* TiTaMn2Rh2Al2 [P-4m2, No. 115]: DFT (r2SCAN) magnetisation μ0M 0.11 T, spin polarisation P(EF) -97 %
* zinc-blende GaAs [F-43m], Be on Ga's site next to Be on Ga's site: DFT (r2SCAN) binding energy of the complex ((Be_Ga-Be_Ga)^2- formed from Be_Ga^1- + Be_Ga^1-, > 0 is attractive) -0.31 eV
* Ba2AuO2Br [R-3m, No. 166]: r²SCAN+rVV10 energy separation between the two highest valence bands 0.02 eV
* Ge3MoF9 [Cc]: r²SCAN+U number of 4s electrons per germanium atom in filled states 1.7, occupied Ge 4s band center relative to the valence band maximum -4.16 eV, number of 4p electrons per germanium atom in filled states 0.9, occupied Ge 4p band center relative to the valence band maximum -3.78 eV, number of 4d electrons per molybdenum atom in filled states 3.8, occupied Mo 4d band center relative to the valence band maximum -2.37 eV
* SnGeTe2 [R3m]: r²SCAN+rVV10 ∂Eg/∂p -107 meV/GPa, computed change in band gap per unit volumetric strain 2.63 eV, computed direct band gap deformation potential ∂Eg,dir/∂ln V 1.47 eV, inverse volume compressibility 24.7 GPa
* (101) MgY3Ir2 surface [P4/mmm, No. 123], 9.9 Å slab: hybrid DFT (HSE06) vacuum work function 3.45 eV
* GaSnTe [R-3m, No. 166]: r²SCAN+D3(BJ) computed band gap Eg 0.00 eV
* Y2Cr4Ga3N3 [C2/c, No. 15]: DFT (r2SCAN) average Bader volume of Y 13.8 Å³, average Bader volume of Cr 10.9 Å³, average Bader volume of Ga 19.4 Å³, average Bader volume of N 11.6 Å³
* Sc2WO6 [P4_2/mnm, No. 136]: Boltzmann equation in r²SCAN ratio of coherence conductivity κc to total lattice thermal conductivity κL at room temperature (BTE with the r2SCAN functional) 6.19 %, lattice thermal conductivity anisotropy ratio κ_max/κ_min at room temperature (BTE, r2SCAN) 1.10, κ_lat along the lowest-conductivity axis (T = 300 K, BTE, r²SCAN) 9.51 W m-1 K-1, mean ratio of phonon line width to phonon frequency at room temperature (DFT-BTE, r2SCAN) 2.29 %, average κL at room temperature (BTE, r2SCAN) 10.11 W m-1 K-1, mean phonon thermal conductivity κph at room temperature and 20 nm grain size calculated with the r2SCAN functional 4.19 W m-1 K-1
* (111) BaSeF surface [C2/m, No. 12], Se-terminated, with F beneath, from the bulk band edges: hybrid DFT (HSE06) E_vac − E_VBM 4.97 eV
* CoNiPd6 [P4/mmm, No. 123]: DFT (r2SCAN) density of states at the Fermi energy 1.14 per eV per atom
* YScW2C3 [Cm, No. 8]: DFT (r2SCAN) barycentre of the filled part of the C 2p band referenced to the Fermi energy -3.86 eV